## SnBi2CaO6 in R3
r2SCAN meta-GGA results
C15: -15.8 GPa